DFT results

r2SCAN with HSE06 band edges predicts that Li_{Sr} in orthorhombic Sr2ScGaO5 [Ima2, orthorhombic] (remark: further charges may be stable) has a zero phonon line (electron capture at charge 0) of 3.65 eV, a relaxation energy (electron capture at charge 0) of 1.15 eV, a mean phonon energy (electron capture at charge 0) of 57 meV, a lower bound on the Huang Rhys factor (electron capture at charge 0) of 20.2, a classical barrier to nonradiative capture (electron capture at charge 0) of 1.35 eV and an emission peak if radiative (electron capture at charge 0) of 2.50 eV. r2SCAN+rVV10 with HSE06 band edges predicts that Ho on Mo's site in MoO3-II [P21/m] has a zero phonon line (hole capture at charge -1) of 1.99 eV. r2SCAN+rVV10 with HSE06 band edges gives V_{S} in triclinic Sb8Se3S9 [P-1, triclinic] (atomic position 2i: 0.48, 0.81, 0.21) (remark: further charges may be stable) a zero phonon line (hole capture at charge 0) of 0.86 eV, a relaxation energy (hole capture at charge 0) of 0.64 eV, a mean phonon energy (hole capture at charge 0) of 8 meV, a lower bound on the Huang Rhys factor (hole capture at charge 0) of 83.5 and a classical barrier to nonradiative capture (hole capture at charge 0) of 0.02 eV. r2SCAN with HSE06 band edges gives V_{O} in monoclinic SrCa3Hf4O12 [Pm, monoclinic] (Wyck. 1b, frac. coords. 0.09 0.5 0.49) (remark: further charges may be stable) a zero phonon line (hole capture at charge +1) of 3.65 eV, a relaxation energy (hole capture at charge +1) of 1.16 eV, a mean phonon energy (hole capture at charge +1) of 52 meV, a lower bound on the Huang Rhys factor (hole capture at charge +1) of 22.4, a classical barrier to nonradiative capture (hole capture at charge +1) of 1.34 eV and an emission peak if radiative (hole capture at charge +1) of 2.49 eV.